First-principles data

Formula  Space group  Theory  B0 [GPa]
BaCo₂(AsO₄)₂  R3̄  r²SCAN+U  67